Simulation summary

- LaPd₄Al₈ (space group I4/mmm, #139): r²SCAN conventional cell volume (Z = 2) 429.0 Å³
- MnAu₅Bi (space group P4/mmm, #123): r²SCAN unit cell volume (Z = 1) 141.1 Å³, volume per atom 20.16 Å³